## tetragonal Zr₂Co₂Pt (space group P4/mbm)
r2SCAN meta-GGA results
field gradient Vzz (Zr): 2.69 ×10²¹ V/m²
field gradient's asymmetry (Zr): 0.80
quadrupole coupling size (Zr): 11.5 MHz
highest NQR line (Zr): 3.13 MHz
field gradient Vzz (Co): 3.86 ×10²¹ V/m²
field gradient's asymmetry (Co): 0.23

## orthorhombic Ta₅Ru₆Pd (space group Immm)
r2SCAN meta-GGA results
field gradient Vzz (Pd): 2.91 ×10²¹ V/m²
field gradient's asymmetry (Pd): 0.44
quadrupole coupling size (Pd): 46.5 MHz
highest NQR line (Pd): 13.5 MHz

## rhombohedral PbBi₆PtI₁₂ (space group R-3)
r2SCAN+rVV10 results
field gradient Vzz (Pb): -1.35 ×10²¹ V/m²
field gradient's asymmetry (Pb): 0.00
field gradient Vzz (Bi): -136 ×10²¹ V/m²
field gradient's asymmetry (Bi): 0.02
quadrupole coupling size (Bi): 1388 MHz
highest NQR line (Bi): 231 MHz

## rhombohedral Sc₃MoAl₈ (space group R3m)
r2SCAN meta-GGA results
field gradient Vzz (Mo): 0.47 ×10²¹ V/m²
field gradient's asymmetry (Mo): 0.00
quadrupole coupling size (Mo): 0.249 MHz
highest NQR line (Mo): 0.075 MHz

## tetragonal LaAgGa₃ (space group I4mm)
r2SCAN meta-GGA results
field gradient Vzz (La): 5.21 ×10²¹ V/m²
field gradient's asymmetry (La): 0.00
quadrupole coupling size (La): 26.0 MHz
highest NQR line (La): 5.57 MHz
field gradient Vzz (Ag): -2.07 ×10²¹ V/m²
field gradient's asymmetry (Ag): 0.00

## orthorhombic ordered Ba₀.₅Sr₀.₅Si (space group Pmc2₁)
r2SCAN meta-GGA results
field gradient Vzz (Ba): -7.87 ×10²¹ V/m²
field gradient's asymmetry (Ba): 0.60
quadrupole coupling size (Ba): 44.9 MHz
highest NQR line (Ba): 23.8 MHz
field gradient Vzz (Sr): 5.70 ×10²¹ V/m²
field gradient's asymmetry (Sr): 0.19

## Bi2O(PO4) (space group C2/c)
r2SCAN meta-GGA results
field gradient Vzz (P): -1.39 ×10²¹ V/m²
field gradient's asymmetry (P): 0.56

## monoclinic RaBOF₃ (space group P2₁/c)
r2SCAN meta-GGA results
field gradient Vzz (O): 10.0 ×10²¹ V/m²
field gradient's asymmetry (O): 0.45
quadrupole coupling size (O): 6.19 MHz
highest NQR line (O): 1.79 MHz

## Ni2In-type barium fluoride
r2SCAN meta-GGA results
field gradient Vzz (Ba): 19.6 ×10²¹ V/m²
field gradient's asymmetry (Ba): 0.00
quadrupole coupling size (Ba): 112 MHz
highest NQR line (Ba): 56.1 MHz

## tetragonal La₃Ag (space group P4/mmm)
r2SCAN meta-GGA results
field gradient Vzz (Ag): -3.29 ×10²¹ V/m²
field gradient's asymmetry (Ag): 0.00

## CaZrPt2Ga2 (space group P-3m1)
r2SCAN meta-GGA results
field gradient Vzz (Ca): -2.10 ×10²¹ V/m²
field gradient's asymmetry (Ca): 0.00
quadrupole coupling size (Ca): 2.07 MHz
highest NQR line (Ca): 0.444 MHz
field gradient Vzz (Zr): 2.37 ×10²¹ V/m²
field gradient's asymmetry (Zr): 0.00

## Sr2NI (space group P63/mmc)
r2SCAN+rVV10 results
field gradient Vzz (Sr): 3.53 ×10²¹ V/m²
field gradient's asymmetry (Sr): 0.00
quadrupole coupling size (Sr): 26.0 MHz
highest NQR line (Sr): 4.33 MHz
field gradient Vzz (N): 1.06 ×10²¹ V/m²
field gradient's asymmetry (N): 0.00

## trigonal KNaRuCl₆ (space group P-31c)
r2SCAN+rVV10 results
field gradient Vzz (K): -0.43 ×10²¹ V/m²
field gradient's asymmetry (K): 0.55
quadrupole coupling size (K): 0.632 MHz
highest NQR line (K): 0.332 MHz
field gradient Vzz (Na): 0.42 ×10²¹ V/m²
field gradient's asymmetry (Na): 0.13

## Mg2NiIn (space group P63/mmc)
r2SCAN meta-GGA results
field gradient Vzz (Mg): -0.69 ×10²¹ V/m²
field gradient's asymmetry (Mg): 0.00
quadrupole coupling size (Mg): 3.33 MHz
highest NQR line (Mg): 1.00 MHz
field gradient Vzz (Ni): -0.46 ×10²¹ V/m²
field gradient's asymmetry (Ni): 0.00

## monoclinic Cs₂Pb₂Te₃ (space group C2/c)
r2SCAN+rVV10 results
field gradient Vzz (Cs): 4.47 ×10²¹ V/m²
field gradient's asymmetry (Cs): 0.48
quadrupole coupling size (Cs): 0.371 MHz
highest NQR line (Cs): 0.078 MHz
field gradient Vzz (Pb): -13.7 ×10²¹ V/m²
field gradient's asymmetry (Pb): 0.16

## rhombohedral Y₈AsTe₄S₃ (space group R-3m)
r2SCAN+rVV10 results
field gradient Vzz (As): -0.46 ×10²¹ V/m²
field gradient's asymmetry (As): 0.00
quadrupole coupling size (As): 3.43 MHz
highest NQR line (As): 1.72 MHz
field gradient Vzz (S): 0.58 ×10²¹ V/m²
field gradient's asymmetry (S): 0.36